Calculated properties

crystal; space group; theory; electron mass parallel to the a-axis [mₑ]; me*[001] [mₑ]; electron effective mass along the b axis [mₑ]
barium silver sulfide BaAg₄S₃; Cmcm; r²SCAN; 0.19; 0.23; 0.70